Simulation summary

Formula & Functional & Unit-cell volume [Å³] & Number of atoms in the cell \\
\hline
CuAu-I-type GaAs$_{0.5}$Sb$_{0.5}$ & PBE+D4 & 103.5 & 4 \\